Simulation summary

wurtzite indium(III) nitride was studied in PBE+D3(BJ), where its unit cell volume equals 63.01 Å³ and its number of formula units Z equals 2.

Pb₇C₂ [Pmma] was studied in r²SCAN, where its unit cell volume (Z = 2) equals 502.2 Å³ and its volume per atom equals 27.90 Å³.

Within HSE, BaBe2ZnB2O6F2 [P-3] is found to have a unit cell volume of 142.4 Å³ and a number of formula units Z of 1.

TaGa2Al [I-4m2] was studied in r²SCAN, where its unit cell volume equals 124.3 Å³, its number of formula units Z equals 2 and its volume per atom equals 15.54 Å³.

NaI [Fm-3m] was studied in r2SCAN+rVV10, where its unit cell volume (Z = 4) equals 261.8 Å³.

Within GGA-PBEsol, CsRbCu4V2S8 [Pm] is found to have a unit cell volume (16 atoms) of 362.2 Å³.

Ta₂V₂Ni₂C [I4̄m2] was studied in GGA-PBE, where its unit cell volume equals 722.4 Å³ and its number of atoms in the cell equals 56.

Within r²SCAN, SnC [C2/m] is found to have a unit cell volume of 268.7 Å³, a number of atoms in the cell of 16 and a volume per atom of 16.79 Å³.

In₄Ga₂P₃Sb₃ [Cm] was studied in DFT-LDA, where its unit cell volume (24 atoms) equals 652.0 Å³.

ordered TiGe₀.₂₅Si₁.₇₅ [C2] was studied in GGA-PBEsol, where its unit cell volume (24 atoms) equals 335.9 Å³.

Within GGA-PBEsol, Sc₃ZrCu₂ [P4/mmm] is found to have a unit cell volume (Z = 1) of 111.2 Å³.

Within r2SCAN+SOC, CdBe₇S₅Se₃ [P3m1] is found to have a unit cell volume of 266.4 Å³, a number of atoms in the cell of 16 and a volume per atom of 16.65 Å³.

Co8Pt [I4/mmm] was studied in MACE-MPA-0 (machine-learned potential), where its unit cell volume (Z = 2) equals 207.8 Å³.

Within r2SCAN+D3(BJ), Cd₈S₅Te₃ [P3m1] is found to have a unit cell volume of 453.6 Å³ and a number of formula units Z of 1.

Within r²SCAN, HfTaNb2N4 [P-6m2] is found to have a unit cell volume (8 atoms) of 86.80 Å³.

Within DFT-LDA, LiPdAl2 [Fm-3m] is found to have a unit cell volume of 215.7 Å³ and a number of formula units Z of 4.

Within HSE06+D3, (NH4)2ThW6(S2)6S2Cl14 [R-3] is found to have a unit cell volume (hexagonal axes) of 2695 Å³, a number of formula units Z of 3 and a volume per atom of 19.96 Å³.

YHf2N3 [P-3m1] was studied in r²SCAN, where its unit cell volume equals 74.55 Å³ and its number of atoms in the cell equals 6.

Within GGA-PBEsol, TiNb₅Ni₆ [Immm] is found to have a unit cell volume of 330.6 Å³, a number of atoms in the cell of 24 and a volume per atom of 13.77 Å³.

MgZnSn₂As₄ [I4̄] was studied in PET-OMAD-S (machine-learned potential), where its unit cell volume equals 420.6 Å³, its number of formula units Z equals 2 and its volume per atom equals 26.29 Å³.

Within r²SCAN, K₃H₂F [P3̄m1] is found to have a unit cell volume (6 atoms) of 126.3 Å³.

Within r²SCAN, Rh2GaSn [P4/mmm] is found to have a unit cell volume of 61.04 Å³, a number of atoms in the cell of 4 and a volume per atom of 15.26 Å³.

Mg2HgZnTe4 [P3m1] was studied in mBEEF, where its unit cell volume equals 262.1 Å³ and its number of atoms in the cell equals 8.

Within r²SCAN, Cs₂Sb₂O₅ [P4/nmm] is found to have a unit cell volume (18 atoms) of 420.1 Å³.

Within r²SCAN, Tl₃MoF₆ [I4/m] is found to have a unit cell volume of 382.2 Å³ and a number of formula units Z of 2.

Within PET-OMat-S (machine-learned potential), Hf₂PtPdGe₂ [Cm] is found to have a unit cell volume (Z = 2) of 233.5 Å³ and a volume per atom of 19.46 Å³.

Within MS1, AgSn₂ [I4/mcm] is found to have a unit cell volume (Z = 4) of 277.2 Å³ and a volume per atom of 23.10 Å³.

2H-TaTe2 [P63/mmc] was studied in r2SCAN+rVV10, where its unit cell volume (6 atoms) equals 162.6 Å³.

Within MACE-MPA-0 (machine-learned potential), BeCu2SiS4 [I-42m] is found to have a unit cell volume of 270.6 Å³ and a number of atoms in the cell of 16.

Mn₃Cr₂Sn(PO₄)₆ [P1] was studied in r2SCAN+U, where its unit cell volume (Z = 1) equals 431.6 Å³.

BaCaGa [P1̄] was studied in GGA-PBEsol, where its unit cell volume (Z = 2) equals 203.2 Å³.

Within optB88-vdW, L12 NbIr₃ is found to have a unit cell volume (Z = 1) of 60.60 Å³.